First-principles data

With rVV10, we obtain for GaAl<sub>5</sub>N<sub>5</sub>As (Cm, No. 8) an average volume per atom of 12.5 Å3/atom. With r²SCAN, we obtain for DyCo4B (P6/mmm) a DOS(E<sub>F</sub>) of 0.56 per eV per atom. With r²SCAN+rVV10, we obtain for Rb<sub>2</sub>PbGeBr<sub>6</sub> (P2<sub>1</sub>/c, No. 14) a ΔE<sub>hull</sub> of 27 meV/atom, a cohesive energy E<sub>c</sub> of 3.07 eV/atom, a mass density of 4.48 g cm⁻³ and a formation energy E<sub>f</sub> calculated with spin–orbit coupling (SOC) of -1.271 eV/atom. Calculations on C on the O site in Y<sub>2</sub>MoO<sub>3</sub>(SeO<sub>3</sub>)<sub>3</sub> (P-1, No. 2) (site 2i at 0.08 0.6 0.38) with r²SCAN with HSE06 band edges (remark: further charges may be stable) yield a trap level E<sub>t</sub> − E<sub>v</sub> (+4/+2) of 1.77 eV, a trap depth E<sub>c</sub> − E<sub>t</sub> (+4/+2) of 2.41 eV, a trap level E<sub>t</sub> − E<sub>v</sub> (+2/+1) of 2.44 eV, a trap depth E<sub>c</sub> − E<sub>t</sub> (+2/+1) of 1.74 eV, a trap level E<sub>t</sub> − E<sub>v</sub> (+1/-2) of 2.81 eV and a trap depth E<sub>c</sub> − E<sub>t</sub> (+1/-2) of 1.37 eV.